Calculations on potassium sodium europium chloride (K2NaEuCl6) in R-3m with r2SCAN+rVV10 yield an electron density of states mass of 3.2 m_e, an effective density of conduction states at 300 K of 1.4e+20 per cm³, a distance to the next conduction band of its spin of 4.93 eV, a distance to the conduction bottom of the other spin of 4.00 eV, a hole mass of 4.3 m_e and a hole density of states mass of 5.5 m_e.
Calculations on cobalt palladium phosphide (Co2PdP) in Cmcm with r2SCAN yield a states at the Fermi level of 0.46 per eV per atom.